PdCu2Sn4 in R-3m was studied in r²SCAN, where its density of states at the Fermi level with spin-orbit coupling equals 0.35 per eV per atom.

Within MACE-MPA-0 (machine-learned potential), Pd3InSn2 in P6/mmm is found to have a K_0 of 88 GPa.

Within r²SCAN, TlZnB5O10 in P21/c is found to have a mass density of 5.05 g/cm^3, a signed distance to the hull of all other phases (positive above) of 53 meV atom⁻¹ and a cohesive energy of the solid of 5.87 eV atom⁻¹.

Within OFR2, calcium incorporated on the indium sublattice (Ca(In)) in rock-salt indium(II) selenide in Fm-3m (1 of 16 replaced) (remark: doubtful: it includes the strain energy of another functional's geometry) is found to have a substitution energy of -2.8 eV.

Within SevenNet-l3i5 (machine-learned potential), CaCu3B2 in P6/mmm is found to have a V/N of 12 Å³/atom.

Within r2SCAN+rVV10 with HSE06 band edges, a missing sulfur atom (v(S)) in hafnium trisulphide in Cmcm (8g (0.2, 0.91, 0.25), in the defect's most favourable growth limit) is found to have a defect formation enthalpy with the Fermi energy at midgap of 0.32 eV.

Ni12SiB5 in Immm was studied in r²SCAN, where its volume-normalised absorption cross-section of a small spherical particle in water over 400–700 nm equals 19 μm²/μm³ and its volume-normalised absorption cross-section of a small spherical particle in water over 700–1350 nm equals 4.6 μm²/μm³.

Within r²SCAN, Ti3Bi in Cmcm is found to have a largest atomic magnetic moment of 0.78 μB, a net magnetization of 0.00 T, a magnitude of the spin polarization at the Fermi level of 0.00 % and an energy advantage of parallel spin alignment over the best alternative arrangement of -31 meV per magnetic atom.

Within r²SCAN, BaTb2O4 in Pnma (absolute temperature 300 K) is found to have a Λ_median of heat-carrying phonons of 34 nm, a median heat-carrier speed of 2.5 km/s and a κ-weighted median phonon relaxation time of 13 ps.

Cd2Sn2AsP3 in C2 was studied in HSE06 + SOC, where its undoped thermopower S at 600 K with relaxation time inversely proportional to the DOS equals -830 μV/K and its undoped thermopower S at 900 K with relaxation time inversely proportional to the DOS equals -545 μV/K.

Within r²SCAN, AgIn2Ga2 in P4/mbm is found to have an ε_2^inter(0.5 eV) of 168, an ε_2^inter(0.75 eV) of 98, an ε_2^inter(1 eV) of 83, an ε_2^inter(1.25 eV) of 57, an ε_2^inter(1.5 eV) of 34 and an ε_2^inter(2 eV) of 20.

Within r2SCAN+U, Ag3CuF7 in Cc is found to have a V/N of 14 Å³/atom.